Calculated properties

r2SCAN+rVV10 gives LiLu2Te3 (space group C2/m) a magnetic moment of 0.00 μB per formula unit.
DFT (PBEsol) predicts that orthorhombic RuNbO4 (space group F222, orthorhombic) has a magnetic moment of 0.27 μB per formula unit.
r2SCAN meta-GGA gives Ti17Ru25Rh6Ge16 (space group I-43m) (remark: the magnetic order is undecided) a magnetic moment of 1.77 μB per formula unit.
r2SCAN+SOC gives DyCuOSe (space group P4/nmm) (remark: other calculations of this phase find no net moment) a magnetic moment of 4.93 μB per formula unit.